- rhombohedral Hf1 K8 Nb7 O24 in R3m: r2SCAN (remark: the magnetic order is undecided) net moment 0.02 μB/atom
- triclinic As2 Cs1 Mo1 O8 in P-1: r2SCAN+U net moment 0.08 μB/atom
- half-Heusler TaRuSb: r2SCAN net moment 0.00 μB/atom
- trigonal F9 Fe1 Ga2 in P-3m1: r2SCAN+U net moment 0.00 μB/atom